Computed values

Crystal & Space group & System & Theory & Result \\
\hline
cubic cobalt(II) oxide (100) deposited on cubic boron nitride (110) & - & - & r²SCAN+rVV10 & W_sep 1.06 J/m2; shortest nearest-neighbor distance across the interface 1.46 Å; interface dipole potential -0.88 eV \\
CaGeTe2O8 & R-3m & - & SCAN & density of states within about 0.4 eV of the Fermi energy 0.214 states/eV per atom \\
tetragonal Ge1 Hf1 Nb1 Ti1 & P4mm, No. 99 & - & r2SCAN meta-GGA & average volume per atom 17.7 Å³ per atom \\
monoclinic C10H6N4O4 & P2_1/c, No. 14 & - & r²SCAN+rVV10 shifted to the HSE06 gap & optical absorption edge at 1 μm⁻¹ (direct transitions only) 3.09 eV; computed blueshift of the absorption onset from the bandgap 0.00 eV; optical absorption edge at 10 μm⁻¹ (direct transitions only) 3.35 eV; coefficient of direct absorption for 589 nm light 0.00 per μm; theoretical maximum power conversion efficiency of a 0.5 μm thick solar cell from direct absorption 3.5 % \\
UPtCu4 & F-43m & - & GGA-PBEsol & lowest q = 0 optical phonon frequency ν_opt (minus sign if imaginary) 87.85 1/cm \\
monoclinic C2H14N2O6P2 & P2_1/c, No. 14 & - & r²SCAN+rVV10 & E above hull 87 meV/atom; cohesive energy of the solid 4.06 eV atom⁻¹; density 1.67 g/cm^3 \\
Sr7Mn4O13 & P21/c & - & r²SCAN+U & heat of formation -2.71 eV atom⁻¹ \\
Ti3Pd12Cd & P4/mmm & - & BEEF-vdW & density 10.07 g/cm^3; total density of states (TDOS) at EF 0.36 per eV per atom \\
ZnGeP & C2/m & - & HSE06 hybrid DFT & computed band gap 0.46 eV \\
Sr3Ga2 & C2/c & - & r2SCAN meta-GGA & average Bader volume per Sr atom 24.0 Å^3; average Bader volume per Ga atom 45.4 Å^3 \\
trigonal F9 Hg1 K3 Li2 & P-3m1, No. 164 & - & r2SCAN meta-GGA & effective mass of electrons in the (001) plane 3.2 m_0; electron m* (∥ c) 3.5 m_0 \\
orthorhombic Ni1 O3 Y1(001) surface & Pnma, No. 62 & - & r2SCAN meta-GGA & E_surf 1.56 J/m2 \\
TiSi3C4 & P3m1 & +0.8% uniaxial strain along [0001] & HSE06 hybrid DFT & computed band gap 1.61 eV \\
Rb3MgI5 & I4/mcm & - & r²SCAN+rVV10 & Vzz at the Mg nucleus -0.37 ×10²¹ V/m²; EFG asymmetry parameter η at the Mg site 0.00; unsigned quadrupole coupling constant (QCC) of Mg 1.76 MHz; highest ν_NQR(Mg) 0.527 MHz \\
trigonal La1 Pd2 Sb2 Zr1(10-10) surface & P-3m1, No. 164 & 7.9 Å film & HSE12 & density of states within about 0.2 eV of the Fermi energy 0.372 states/eV per atom \\
FeNi5 & C2/m & - & r2SCAN meta-GGA & magnetization 1.17 T; spin polarization of the density of states at the Fermi level -65 % \\